CsSbF4 [Pbam] by r2SCAN meta-GGA -> formation energy -2.75 eV per atom
B2 W3 [P4/mbm] by r2SCAN meta-GGA -> surface energy of the most stable facet and termination in the B-rich limit 2.83 J/m^2, WF of the most easily formed facet in its most stable termination at the boron-rich chemical potential limit 4.82 eV
Ag3 Cl6 F2 Ir1 [C2/m] by HSE06 hybrid DFT -> maximum absolute local magnetic moment on Ir (atomic-sphere integration) 0.36 μ_B, maximum absolute local magnetic moment on Ag (atomic-sphere integration) 0.31 μ_B, maximum absolute local magnetic moment on F (atomic-sphere integration) 0.17 μ_B
C<sub>8</sub>H<sub>8</sub>FNO [Cc] by r²SCAN+rVV10 -> bulk modulus B 13 GPa
Ba2Ni [C2/m] by r2SCAN meta-GGA -> bulk modulus B 11 GPa
Ga1 Ni1 Zn1 [P6<sub>3</sub>/mmc] by r2SCAN meta-GGA -> shear modulus G 44 GPa, E 120 GPa
SrAu4In [F-43m] by r2SCAN meta-GGA -> strontium 4d density of states at the Fermi energy per eV per strontium atom 0.48, gold 5d density of states at the Fermi energy per eV per gold atom 0.17, indium 5s density of states at the Fermi energy per eV per indium atom 0.046, indium 5p density of states at the Fermi energy per eV per indium atom 1.40
Pd4 Pt4 W1 [I4/mmm] by r2SCAN meta-GGA -> unscreened Drude plasma frequency ħω_p 4.82 eV, minimum Drude plasma frequency over polarization directions 4.46 eV, Q<sub>LSP</sub> (−ε′/ε″) at 633 nm 0.32, opaque-surface solar absorptance α<sub>sol</sub> 30 %, daylight transmittance of a 10 nm film 10 %, width of the hyperbolic region 0.00 eV
spinel Y<sub>2</sub>CdSe<sub>4</sub> by r²SCAN+rVV10 -> one-dimensional r.m.s. amplitude of vibration of yttrium atoms at 298 K 0.109 Å, one-dimensional r.m.s. amplitude of vibration of cadmium atoms at 298 K 0.118 Å, one-dimensional r.m.s. amplitude of vibration of selenium atoms at 298 K 0.108 Å
Mo1 Ta2 W1 [F-43m], neutral vacant molybdenum site (Va<sub>Mo</sub>), pure-element reservoirs, 32-atom supercell by MACE-MPA-0 (machine-learned potential) -> E<sub>form</sub> 3.98 eV
ZrNiSb [F-43m] by r2SCAN meta-GGA -> ε″ (interband, 3 eV) 18, ε″ (interband, 5 eV) 13
K2ZrSi3O9 [P63/m], Ba on K's site, in the growth that favours it most by r²SCAN with HSE06 band edges (remark: further charges may be stable) -> defect formation energy at mid-gap -0.97 eV
RbLi2OsCl8 [P-1] by r²SCAN+rVV10 -> hull distance 82 meV/atom, atomization energy per atom 3.34 eV per atom, ρ<sub>calc</sub> 3.25 g/cm3, formation enthalpy with spin-orbit coupling -1.408 eV per atom
AgCo4 [I4/m] by DFT (PBEsol) -> V/N 11.6 Å3/atom
Au1 Ge1 Sm1 [P6<sub>3</sub>mc], (10-10)-oriented surface, terminated by a half-occupied layer of Sm over AuGe by r2SCAN meta-GGA -> electron work function 2.22 eV
Bi1 Ca1 O3 [R3], (11-20)-oriented surface, terminated by O over O and O, from the bulk band edges by HSE06 hybrid DFT -> surface ionisation energy 5.75 eV
Ag1 La1 Mg1 Te3 [P2<sub>1</sub>/m] by r²SCAN+rVV10 -> Te 5s-band center vs. VBM (occupied states) -10.79 eV, Te 5p electron count per atom (filled states) 4.8, Te 5p-band center vs. VBM (occupied states) -2.26 eV
Au6 Hf1 Sc1 [Pmm2] by r2SCAN meta-GGA -> average imaginary part of the interband relative permittivity (800–2500 nm) 33
Co2ZrGe2 [I4/mmm], +1.6% biaxial strain in the (110) plane, other dimensions held by PET-OMat-S (machine-learned potential) (remark: without LO-TO splitting) -> ω<sub>max</sub>(Γ) 310 cm^-1
Ga2 Mg6 Pt1 [P31m] by optPBE-vdW -> density of states within about 0.4 eV of the Fermi energy 0.352 states/eV per atom
Gd2Si2O7 [Pnma] by r²SCAN+rVV10 -> ρ<sub>calc</sub> 5.57 g/cm3, formation energy ΔE<sub>cp</sub> relative to the most competing phases 12 meV/atom, atomization energy per atom 6.96 eV per atom [measured: Gd2Si2O7 (phase not stated): density = 5.34 g/cm³]
Ga3 Sr3 Zn1 [C2/m] by r2SCAN meta-GGA -> resistivity–mean free path product along the worst axis 43.8 ×10⁻¹⁶ Ω m²
Cl8 Pb1 Rb6 [R-3] by r²SCAN shifted to the HSE06 gap + SOC -> direct absorption onset at α = 1 μm⁻¹ 4.62 eV, theoretical E<sub>onset</sub> − E<sub>g</sub> 0.04 eV, direct absorption onset at α = 10 μm⁻¹ 4.62 eV, direct contribution to the absorption coefficient at 589 nm 0.00 per μm, ideal PCE at 0.5 μm absorber thickness (direct transitions only) 0.0 %
hexagonal perovskite Ba<sub>5</sub>Nb<sub>4</sub>O<sub>15</sub> by HSE06 hybrid DFT -> theoretical E<sub>g</sub> 4.15 eV [measured: band gap = 3.85 eV (layered perovskite)]
C3 Sc2 Y4 [C2/m] by r2SCAN meta-GGA -> softest optical mode frequency at q = 0 (negative if unstable) 123.2 cm^-1
glassy In<sub>2</sub>O<sub>3</sub>-MgO (molar ratio 58.7:41.3) by r²SCAN+rVV10 (remark: a learned potential made the glass) -> volumetric mass density 6.153 g/cm3, E 110.708 GPa, mean number of nearest neighbours around a cation 5.413, average bond length d<sub>avg</sub> 2.132 Å, formation energy relative to the pure elements -2.011 eV per atom
Al3 In1 N6 Sc2 [P-3m1], +0.8% biaxial strain parallel to (0001) by DFT (PBEsol) -> theoretical E<sub>g</sub> 1.13 eV
TiNiPtZn [I-4m2], Zn 2p core level, reference: zinc, in space group 194 by r2SCAN meta-GGA -> Fermi-level-referenced binding energy (BE) 1021.58 eV, core-level shift -0.22 eV, initial-state BE shift -0.20 eV, final-state part of the XPS binding energy shift -0.03 eV
MgCd2Te3 [Cc], Li on Mg's site by DD-RSH-CAM (remark: further charges may be stable) -> trap level E<sub>t</sub> − E<sub>v</sub> (+/−) 0.37 eV, trap depth E<sub>c</sub> − E<sub>t</sub> (+/−) 2.27 eV
Cu1 I2 O2 Sr2 [I4/mmm] by r²SCAN+rVV10 -> shortest Cu–O distance 2.01 Å, shortest Sr–O distance 2.60 Å, shortest Sr–I distance 3.33 Å
Ba2SrAs4 [Fdd2], Ba vacancy, in the growth that favours it most by r²SCAN+rVV10 with HSE06 band edges (remark: further charges may be stable) -> defect formation energy ΔH<sub>D</sub>,q (q = -2, E<sub>F</sub> = E<sub>V</sub>) 3.21 eV
Co6 Fe1 Ge1 [P-6m2] by r2SCAN meta-GGA -> V/N 11.2 Å3/atom